Computed values

compound	space group	theory	result
TmTiGe	P4/nmm	r²SCAN	energy above hull 0.0 meV/atom; states at Fermi level 0.39 per eV per atom; unenhanced Sommerfeld coefficient 2.79 mJ/(mol K²); density 7.90 g/cm³; net moment without 4f moments 0.51 μB per formula unit
tetragonal WTaPd4	P4/mmm	PBEsol+DMFT	electronic heat capacity coefficient γ 10.506 mJ/(mol K²)
BaZn6Al2	P4/mmm	r²SCAN	energy above hull 121 meV/atom; cohesive energy 2.12 eV/atom; states at Fermi level 0.31 per eV per atom; unenhanced Sommerfeld coefficient 6.66 mJ/(mol K²); density 5.73 g/cm³
monoclinic Sr2ZnSi2	C2/m	r²SCAN	energy above hull 70 meV/atom; cohesive energy 3.34 eV/atom; states at Fermi level 0.29 per eV per atom; unenhanced Sommerfeld coefficient 3.40 mJ/(mol K²); density 3.87 g/cm³
orthorhombic RuSbAs	Pmn21	r²SCAN	vibrational entropy (50 K) 5.7 J/(mol K); vibrational entropy (100 K) 25.8 J/(mol K); vibrational entropy (200 K) 63.9 J/(mol K); vibrational entropy (298 K) 90.9 J/(mol K); vibrational entropy (600 K) 141.3 J/(mol K); vibrational entropy (1000 K) 179.1 J/(mol K)
Y2ScPt4Ga3	P-4m2	r²SCAN	energy above hull 75 meV/atom; cohesive energy 5.45 eV/atom; states at Fermi level 0.56 per eV per atom; unenhanced Sommerfeld coefficient 13.2 mJ/(mol K²); density 10.66 g/cm³; formation energy with spin-orbit coupling -1.082 eV/atom
monoclinic BaSiBi2	P21	a learned potential, harmonic, on a structure that the potential relaxed and DFT didn't	ratio of the lowest phonon gap's upper edge to its lower (1 if there is no gap) by a learned potential 1; zero-point energy by a learned potential 24.7 meV per atom; vibrational entropy at 298 K by a learned potential 186.4 J/(mol K)
orthorhombic RhPtGe2	Pmc21	r²SCAN	energy above hull 0.0 meV/atom; cohesive energy 5.28 eV/atom; states at Fermi level 0.16 per eV per atom; unenhanced Sommerfeld coefficient 1.52 mJ/(mol K²); density 11.7 g/cm³; formation energy with spin-orbit coupling -0.548 eV/atom
cubic Y2MgAg	Fm-3m	r²SCAN	energy above hull 62 meV/atom; cohesive energy 3.36 eV/atom; states at Fermi level 0.93 per eV per atom; unenhanced Sommerfeld coefficient 8.72 mJ/(mol K²); density 5.02 g/cm³
orthorhombic SrEr2S4	Pnma	r²SCAN	vibrational entropy (50 K) 25.2 J/(mol K); vibrational entropy (100 K) 78.4 J/(mol K); vibrational entropy (200 K) 168.0 J/(mol K); vibrational entropy (298 K) 231.0 J/(mol K); vibrational entropy (600 K) 347.9 J/(mol K); vibrational entropy (1000 K) 436.1 J/(mol K)
tetragonal La2Th	I4/mmm	r²SCAN	cohesive energy 4.61 eV/atom; states at Fermi level 0.98 per eV per atom; unenhanced Sommerfeld coefficient 6.93 mJ/(mol K²); density 7.99 g/cm³; formation energy with spin-orbit coupling -0.005 eV/atom
orthorhombic ZrTi2S	Cmcm	PBEsol+DMFT at 600 K with a fixed double counting	magnetic ions' share of the states at the poorer edge of the gap by DMFT, taken as 0 if there is no gap or a wide band sets it 0.00 %; electronic heat capacity coefficient by DMFT 7.16 mJ/(mol K²)
orthorhombic LaMn4Si2	Cmmm	r2SCAN, quasi-harmonic to first order, at constant pressure, with the electrons' part, if any	heat capacity at constant pressure at 300 K by r2SCAN 166.6 J/(mol K)
hexagonal Na2AgAuTe2	P-6m2	r2SCAN+rVV10	energy above hull 34 meV/atom; cohesive energy 2.95 eV/atom; states at Fermi level 0.014 per eV per atom; unenhanced Sommerfeld coefficient 0.18 mJ/(mol K²); density 6.53 g/cm³; formation energy with spin-orbit coupling -0.569 eV/atom
monoclinic Li6Ag5Zn	C2/m	r²SCAN	energy above hull 23 meV/atom; cohesive energy 2.26 eV/atom; states at Fermi level 0.29 per eV per atom; unenhanced Sommerfeld coefficient 8.3 mJ/(mol K²); density 5.81 g/cm³
orthorhombic Zr6NbAu5	Cmmm	r²SCAN	energy above hull 80 meV/atom; cohesive energy 5.24 eV/atom; states at Fermi level 0.93 per eV per atom; unenhanced Sommerfeld coefficient 26.4 mJ/(mol K²); density 11.29 g/cm³; formation energy with spin-orbit coupling -0.468 eV/atom
orthorhombic TbVB4	Pbam	r²SCAN	energy above hull 0.0 meV/atom; states at Fermi level 0.18 per eV per atom; unenhanced Sommerfeld coefficient 2.52 mJ/(mol K²); density 6.97 g/cm³
rhombohedral ZrV2CrC4	R3m	PBEsol+DMFT	electronic heat capacity coefficient γ 15.344 mJ/(mol K²)
orthorhombic Y3Ir	Pnma	r²SCAN	energy above hull 2 meV/atom; cohesive energy 5.47 eV/atom; states at Fermi level 0.98 per eV per atom; unenhanced Sommerfeld coefficient 9.20 mJ/(mol K²); density 7.01 g/cm³; formation energy with spin-orbit coupling -0.593 eV/atom
Au9In4 alloyed with Pt at 4 of 36 Au positions	-	r²SCAN	volume change on forming from the elements -6.70 %; heat of formation -0.204 eV/atom; energy above competing phases 0.024 eV/atom
tetragonal Nb2Rh9Cu	P4/mmm	r²SCAN	energy above hull 25 meV/atom; cohesive energy 5.84 eV/atom; states at Fermi level 0.86 per eV per atom; unenhanced Sommerfeld coefficient 24.2 mJ/(mol K²); density 11.53 g/cm³
rhombohedral ZrTi2Ni9	R-3m	r²SCAN	isochoric heat capacity (50 K) 43 J/(mol K); isochoric heat capacity (100 K) 155 J/(mol K); isochoric heat capacity (200 K) 248 J/(mol K); isochoric heat capacity (298 K) 275 J/(mol K); isochoric heat capacity (600 K) 293 J/(mol K); isochoric heat capacity (1000 K) 298 J/(mol K)
CaFe2O4-type BaDy2S4	-	r2SCAN+rVV10	isochoric heat capacity (50 K) 51.1 J/(mol K); isochoric heat capacity (100 K) 107.1 J/(mol K); isochoric heat capacity (200 K) 150.5 J/(mol K); isochoric heat capacity (298 K) 163.1 J/(mol K); isochoric heat capacity (600 K) 171.5 J/(mol K); isochoric heat capacity (1000 K) 173.6 J/(mol K)
Ca2MgCu3Ga4	P-4m2	r²SCAN	energy above hull 83 meV/atom; cohesive energy 3.21 eV/atom; states at Fermi level 0.42 per eV per atom; unenhanced Sommerfeld coefficient 10.0 mJ/(mol K²); density 5.17 g/cm³